Simulation summary

## hexagonal Laves phase LaOs2
PET-OMat (a learned potential that was trained on PBE), at its own relaxed structure and not DFT's results
conventional cell volume: 233.5 Å³
number of formula units Z: 4
volume per atom: 19.46 Å³

## Ag2ZnSiO4 (Pc, No. 7)
GGA-PBEsol results
cell volume: 204.6 Å³
number of atoms in the cell: 16
volume per atom: 12.79 Å³

## PbCu2HgTeS3 (Cm, No. 8)
r²SCAN results
cell volume V: 388.0 Å³
number of formula units Z: 2

## MgCuOS (Pmmm, No. 47)
MACE-MPA-0 (machine-learned potential) results
unit cell volume (Z = 1): 58.63 Å³

## As2O5 (P2_1/c, No. 14)
HSE results
cell volume V: 320.3 Å³
number of atoms in the cell: 28

## Cs2AlH4F (P4/mmm, No. 123)
r²SCAN results
unit-cell volume: 161.2 Å³
number of formula units Z: 1

## Mg2AgB2 (R-3m, No. 166)
r2SCAN+rVV10 results
volume of the conventional unit cell (hexagonal axes, Z = 3): 196.3 Å³

## α-PtO2 (P-3m1, No. 164)
rVV10 results
volume of the conventional unit cell (3 atoms): 35.56 Å³

## Hf2ZrGeO8 (Pmm2, No. 25)
GGA-PBEsol results
volume of the conventional unit cell (12 atoms): 129.5 Å³

## Se (C2/m, No. 12)
r2SCAN+D4 results
volume of the unit cell: 469.4 Å³
number of atoms in the cell: 16
volume per atom: 29.34 Å³

## Cd3STe2 (Cm, No. 8)
TM results
cell volume: 373.5 Å³
number of formula units Z: 2

## Fr3LaCl6 (P4_2/m, No. 84)
r2SCAN+rVV10 results
unit cell volume (20 atoms): 726.2 Å³

## PbCdS2 (I4/mcm, No. 140)
r²SCAN results
volume of the unit cell: 364.0 Å³
number of atoms in the cell: 16
volume per atom: 22.75 Å³

## Cu8O2SeS (F-43m, No. 216)
GGA-PBEsol results
volume of the unit cell: 783.3 Å³
number of atoms in the cell: 48

## trigonal Te
LDA results
unit cell volume (3 atoms): 94.28 Å³

## LiCoCl3 (R3c, No. 161)
r²SCAN results
volume of the conventional unit cell (hexagonal axes): 562.5 Å³
number of formula units Z: 6
volume per atom: 18.75 Å³

## B4C (Cm, No. 8)
PBE+D3 results
volume of the unit cell: 213.9 Å³
number of atoms in the cell: 30

## InGa3SbAs3 (Pm, No. 6)
GGA-PBEsol results
unit-cell volume (8 atoms): 203.6 Å³
volume per atom: 25.45 Å³

## CaAl2Si2O7(OH)2·H2O (Cmcm)
vdW-DF3-opt2 results
volume of the unit cell (76 atoms): 679.4 Å³
volume per atom: 8.940 Å³

## hexagonal Mn3Ge (P63/mmc)
r²SCAN results
unit cell volume (8 atoms): 112.8 Å³
volume per atom: 14.10 Å³

## ScRhPtAu (Pmmm, No. 47)
r²SCAN results
unit-cell volume (Z = 1): 63.86 Å³

## Ra2YCu2CoO7 (Pmmm, No. 47)
r2SCAN+U results
conventional cell volume: 182.4 Å³
number of formula units Z: 1
volume per atom: 14.03 Å³

## NaScAs2O7 (C2, No. 5)
HSE results
unit cell volume: 290.6 Å³
number of atoms in the cell: 22

## In2BiSbTe4 (P2/m, No. 10)
r2SCAN+SOC results
volume of the conventional unit cell: 259.4 Å³
number of atoms in the cell: 8

## CaAs2 (P2_1/m, No. 11)
HSE results
conventional cell volume: 138.4 Å³
number of formula units Z: 2

## HoFe2Ge2 (I4/mmm)
r²SCAN results
volume of the unit cell (10 atoms): 164.7 Å³

## La4InGa3 (R-3m, No. 166)
r²SCAN results
unit-cell volume (hexagonal axes, 24 atoms): 668.0 Å³

## Ga3BiTe2 (I4/mmm)
GGA-PBEsol results
unit cell volume (Z = 2): 297.1 Å³
volume per atom: 24.76 Å³

## Zn2SbPO6 (Cmcm, No. 63)
r²SCAN results
cell volume (Z = 4): 488.0 Å³

## Bi (Im-3m, No. 229)
GGA-PBE results
volume of the conventional unit cell (2 atoms): 63.22 Å³

## Tl3TaSe4 (I-43m)
r²SCAN results
volume of the conventional unit cell (16 atoms): 507.4 Å³

## RaPo (Fm-3m, No. 225)
r2SCAN+rVV10 results
unit-cell volume (8 atoms): 396.7 Å³
volume per atom: 49.59 Å³